{"compound": "Se3V2", "space_group": "R-3c", "method": "PBEsol", "remark": "not the ground state; doubtful", "unit cell volume (hexagonal axes, 30 atoms) [Å³]": 526.7}
{"compound": "GaAl4As4Sb", "space_group": "I-4m2", "method": "r2SCAN", "unit cell volume [Å³]": 481.9, "number of formula units Z": 2}
{"compound": "Ni5SSeSi", "space_group": "Cmcm", "method": "r2SCAN+D3(BJ)", "unit cell volume (Z = 4) [Å³]": 426.3}
{"compound": "AuGaSTe", "space_group": "R3m", "method": "PBE+D3(BJ)", "unit cell volume (hexagonal axes, Z = 3) [Å³]": 308.0, "volume per atom [Å³]": 25.67}
{"compound": "AsRb3Se4", "space_group": "R3c", "method": "PBEsol", "unit cell volume (hexagonal axes, 48 atoms) [Å³]": 1632}
{"compound": "Al3As2InSb2", "space_group": "R3m", "method": "r2SCAN", "unit cell volume (hexagonal axes, 24 atoms) [Å³]": 658.1}
{"compound": "CaO3Sb", "space_group": "Pm-3m", "method": "PBE", "unit cell volume [Å³]": 73.40, "number of formula units Z": 1}
{"compound": "S8Sc5Y3", "space_group": "R-3m", "method": "r2SCAN", "unit cell volume (hexagonal axes) [Å³]": 911.0, "number of formula units Z": 3}
{"compound": "B2O3", "space_group": "Cc", "method": "r2SCAN", "unit cell volume (Z = 8) [Å³]": 469.2}
{"compound": "zinc aluminum telluride", "space_group": "Cmc21", "method": "r2SCAN", "unit cell volume (28 atoms) [Å³]": 870.0, "volume per atom [Å³]": 31.07}
{"compound": "Al4Ni3Pt", "space_group": "P4/mmm", "method": "SevenNet-0 (machine-learned potential)", "unit cell volume [Å³]": 101.8, "number of formula units Z": 1, "volume per atom [Å³]": 12.73}
{"compound": "AlBNSb", "space_group": "Pmm2", "method": "PET-OMat-S (machine-learned potential)", "unit cell volume (4 atoms) [Å³]": 60.19}
{"compound": "CFe2LuP", "space_group": "Cmcm", "method": "r2SCAN", "unit cell volume (20 atoms) [Å³]": 245.4}
{"compound": "InNa2ScSe4", "space_group": "I-4", "method": "N12-SX", "remark": "doubtful: it relaxed to a cell whose proportions differ from the given one's by over 8%", "unit cell volume (16 atoms) [Å³]": 489.5}
{"compound": "Al2ScGaN4", "space_group": "Cm", "method": "PBEsol", "unit cell volume [Å³]": 149.3, "number of formula units Z": 2}
{"compound": "FeH6Sr2", "space_group": "Fm-3m", "method": "PBE", "unit cell volume [Å³]": 412.2, "number of atoms in the cell": 36}
{"compound": "At2CsKSe6", "space_group": "R3", "method": "PBEsol", "unit cell volume (hexagonal axes) [Å³]": 1383, "number of formula units Z": 3}
{"compound": "F7LiV2", "space_group": "P-1", "method": "r2SCAN+rVV10", "unit cell volume (20 atoms) [Å³]": 210.2}
{"compound": "rubidium aluminium tungstate", "space_group": "P-3m1", "method": "r2SCAN", "unit cell volume (12 atoms) [Å³]": 201.5, "volume per atom [Å³]": 16.79}
{"compound": "Co", "space_group": "P4132", "method": "PET-OMat-S (machine-learned potential)", "unit cell volume [Å³]": 221.2, "number of atoms in the cell": 20}
{"compound": "InOScY2", "space_group": "P4/mmm", "method": "LDA", "unit cell volume [Å³]": 95.74, "number of formula units Z": 1}
{"compound": "lithium borofluoride", "space_group": "Cmcm", "method": "r2SCAN0", "unit cell volume (24 atoms) [Å³]": 243.4, "volume per atom [Å³]": 10.14}
{"compound": "AlN5Sc3Y", "space_group": "I4mm", "method": "PBEsol", "unit cell volume (Z = 2) [Å³]": 228.4}
{"compound": "Cs2RbLaCl6", "space_group": "Fm-3m", "method": "PET-OMAD-S (machine-learned potential)", "unit cell volume (Z = 4) [Å³]": 1546}